Computed values

MoAg (Cmmm) / DFT (PBEsol) / unit cell volume: 62.76 Å³ / number of atoms in the cell: 4 / volume per atom: 15.69 Å³
Ag3ScIn2Te6 (C2) / DFT (PBEsol) / unit cell volume (Z = 2): 788.3 Å³
Ti3Sn (Cmcm) / PET-OMat-S (machine-learned potential) / unit cell volume (Z = 4): 288.6 Å³
Mg2HgZnS4 (I-42m) / r2SCAN meta-GGA / unit cell volume (16 atoms): 360.3 Å³